Calculated properties

| crystal | symmetry | experimental value | functional | static dielectric constant |
|---|---|---|---|---|
| KIO4 | I41/a | static permittivity 5.09 (scheelite structure, polycrystal, 298 K) | r2SCAN meta-GGA | 5.7 |
| kesterite Ag2ZnSiS4 | - | - | DFT (PBEsol) | 9.4 |